{"formula": "Ba2O6TeZn", "sg": "R-3m, no. 166", "xc": "HSE06", "net magnetic moment [μB/formula unit]": 0.00}
{"formula": "ScMg2", "sg": "Cmcm", "xc": "r2SCAN", "net magnetic moment [μB/formula unit]": 0.20}
{"formula": "layered hexagonal MgMoN2", "xc": "r2SCAN", "net magnetic moment [μB/formula unit]": 0.00}
{"formula": "CuFeOTe", "sg": "P4/nmm, no. 129", "xc": "rev-vdW-DF2", "remark": "another spin order may be lower", "net magnetic moment [μB/formula unit]": 3.49}
{"formula": "Co3Pd", "sg": "Pmm2, no. 25", "xc": "LDA", "remark": "another spin order may be lower", "net magnetic moment [μB/formula unit]": 5.21}
{"formula": "CuMgP", "sg": "F-43m, no. 216", "xc": "r2SCAN", "net magnetic moment [μB/formula unit]": 0.00}
{"formula": "BiGaNi2O6", "sg": "R3, no. 146", "xc": "SCAN+rVV10", "remark": "doubtful; other calculations of this phase find no net moment", "net magnetic moment [μB/formula unit]": 2.01}
{"formula": "Be(BF4)2", "sg": "C2", "xc": "r2SCAN", "net magnetic moment [μB/formula unit]": 0.00}
{"formula": "CoRh2Sr7", "sg": "Cmc21, no. 36", "xc": "r2SCAN", "net magnetic moment [μB/formula unit]": 0.00}
{"formula": "Si31Ti", "sg": "I-43m, no. 217", "xc": "r2SCAN", "net magnetic moment [μB/formula unit]": 0.00}
{"formula": "B20 manganese silicide", "xc": "PBEsol", "net magnetic moment [μB/formula unit]": 0.93}
{"formula": "BiK2PuSe4", "sg": "P2/m, no. 10", "xc": "r²SCAN+rVV10", "net magnetic moment [μB/formula unit]": 5.00}
{"formula": "AuIn2Rh", "sg": "P21, no. 4", "xc": "r2SCAN", "net magnetic moment [μB/formula unit]": 0.00}
{"formula": "AuBi6Pt2", "sg": "Cm, no. 8", "xc": "r²SCAN+rVV10", "net magnetic moment [μB/formula unit]": 0.00}
{"formula": "I3K7Mn2O6", "sg": "Cm, no. 8", "xc": "r2SCAN", "net magnetic moment [μB/formula unit]": 0.00}
{"formula": "TmBiTe3", "sg": "P21/m", "xc": "r²SCAN+D4", "remark": "4f moments left out", "net magnetic moment [μB/formula unit]": 0.00}